First-principles data

| formula | symmetry | functional | result |
|---|---|---|---|
| Ba3Pt4Ga4 | Cmcm | DFT (r2SCAN) | volume of the unit cell 1052 Å³; number of formula units Z 4 |
| AuMg4As3 | P-6m2 | PET-OMAD-S (machine-learned potential) | volume of the unit cell (Z = 1) 172.9 Å³ |